First-principles data

## Pd2CoRb2S4 (space group Fmmm, no. 69)
r2SCAN+rVV10 results
mean Co spin magnetic moment including the spin polarization it induces: 1 μB

## ZnCs3F6 (space group C2/m, no. 12)
DFT-r2SCAN results
mean Zn spin magnetic moment including the spin polarization it induces: 1 μB

## BiMn6O12P (space group F-43m, no. 216)
DFT-r2SCAN results
mean Mn spin magnetic moment including the spin polarization it induces: 4.32 μB

## CaTiO5P (space group C2/c, no. 15)
r2SCAN+U results
mean Ti spin magnetic moment including the spin polarization it induces: 1 μB

## Bi2EuCa2 (space group P-3m1, no. 164)
r2SCAN+U results
mean Eu spin magnetic moment including the spin polarization it induces: 6.96 μB

## CoCuYBaO5 (space group P4/nmm, no. 129)
DFT-r2SCAN results
mean Cu spin magnetic moment including the spin polarization it induces: 0.67 μB
mean Co spin magnetic moment including the spin polarization it induces: 3.53 μB

## Co5MnS8 (space group F-43m)
DFT-r2SCAN results
mean Mn spin magnetic moment including the spin polarization it induces: 4.72 μB

## CuAs2O6 (space group C2/m, no. 12)
r2SCAN+U results
mean Cu spin magnetic moment including the spin polarization it induces: 1 μB

## PdHg2Cs3F9 (space group P-3m1, no. 164)
DFT-r2SCAN results
mean Pd spin magnetic moment including the spin polarization it induces: 2 μB

## MnAcO4 (space group I41/amd, no. 141)
r2SCAN+U results
mean Mn spin magnetic moment including the spin polarization it induces: 2 μB

## Sn2CoSc6 (space group P-62m, no. 189)
DFT-r2SCAN results
mean Co spin magnetic moment including the spin polarization it induces: 2.88 μB

## MnPtCr2O8 (space group Cmmm)
DFT-r2SCAN results
mean Mn spin magnetic moment including the spin polarization it induces: 2.87 μB
mean Cr spin magnetic moment including the spin polarization it induces: 1.94 μB

## NiRuS4 (space group P21/c)
DFT-r2SCAN results
mean Ni spin magnetic moment including the spin polarization it induces: 1.74 μB

## La2MgRhO6 (space group P21/c)
DFT-r2SCAN results
mean Rh spin magnetic moment including the spin polarization it induces: 1 μB

## Fe(CO3)(O2) (space group P1)
r2SCAN+U+rVV10 results
mean Fe spin magnetic moment including the spin polarization it induces: 4 μB

## AuGdBaSe3 (space group Cmcm, no. 63)
r2SCAN+rVV10 results
mean Gd spin magnetic moment including the spin polarization it induces: 7 μB